HSE gives CuMgP2O7 [P2_1/c, #14] a computed band gap Eg of 4.30 eV.

r2SCAN+U predicts that Ca4FeO5 [C2/m, #12] has a C11 of 244 GPa, a C12 of 66.7 GPa, a C13 of 77.2 GPa, a C22 of 232 GPa, a C23 of 61.8 GPa and a C33 of 222 GPa.